Calculated properties

monoclinic Sc2Mn4Al3C3 [C2/c] by r2SCAN meta-GGA => J_s 0.11 T, spin polarization at the Fermi level 12 %
CdGaWO5 [C2/c] by r2SCAN+U => J_s 0.11 T
tetragonal Cr5Ir [P4/mmm] by r2SCAN meta-GGA => J_s 0.44 T, spin polarization at the Fermi level 87 %
cubic Ba2GdTaO6 [Fm-3m] by r2SCAN meta-GGA => J_s 0.53 T
Sr2CuAl [R3m] by r2SCAN+rVV10 => J_s 0.026 T, spin polarization at the Fermi level 28 %
rhombohedral ZrNi8Au3 [R3m] by r2SCAN meta-GGA => J_s 0.23 T, spin polarization at the Fermi level -52 %
Ba2ScPuO6 [Fm-3m] by r2SCAN meta-GGA => J_s 0.23 T
hexagonal FeNi3 [P-6m2] by r2SCAN meta-GGA => J_s 1.33 T, spin polarization at the Fermi level -63 % [observed: FeNi3 (Cu3Au (L1_2) type, ordered, Pm-3m): saturation magnetisation 1.265 T (298 K)]
trigonal AgV2Br6 [P-31m] by r2SCAN+U+rVV10 => J_s 0.25 T, spin polarization at the Fermi level 100 %
cubic CaNi4Ag [F-43m] by r2SCAN meta-GGA => J_s 0.26 T, spin polarization at the Fermi level -42 %
La3Gd5O12 [I212121] by r2SCAN meta-GGA => J_s 0.24 T
tetragonal RhPd2Pt [P4/mmm] by r2SCAN meta-GGA => J_s 0.48 T, spin polarization at the Fermi level -38 %
monoclinic Co2Ni5Rh4 [C2/m] by r2SCAN meta-GGA => J_s 1.03 T, spin polarization at the Fermi level -55 %
orthorhombic PuSI [Pmmn] by r2SCAN+rVV10 => J_s 0.54 T
monoclinic VS2 [C2/m] by r2SCAN+rVV10 => J_s 0.21 T, spin polarization at the Fermi level 39 %
trigonal CoNi7Cu4 [P-3m1] by r2SCAN meta-GGA => J_s 0.55 T, spin polarization at the Fermi level -68 %
monoclinic FeCo3 [P2/m] by r2SCAN meta-GGA => J_s 2.24 T, spin polarization at the Fermi level -66 %
orthorhombic TiRhIrCu [Pmmm] by r2SCAN meta-GGA => J_s 0.065 T, spin polarization at the Fermi level -27 %
Mg2Cr2O7 [C2/m] by r2SCAN+U => J_s 0.18 T
hexagonal Mn6ZnGe6 [P6/mmm] by r2SCAN meta-GGA => J_s 0.91 T, spin polarization at the Fermi level -6 %
tetragonal Ti2Ni9Zn [P4/mmm] by r2SCAN meta-GGA => J_s 0.12 T, spin polarization at the Fermi level -73 %
tetragonal Ce2Fe2O3S2 [I4/mmm] by r2SCAN meta-GGA => J_s 0.51 T, spin polarization at the Fermi level -100 %
monoclinic Mn3O2F4 [C2] by r2SCAN+U => J_s 1.45 T
monoclinic LiTl2Pu3O12 [C2/m] by r2SCAN+U => J_s 0.038 T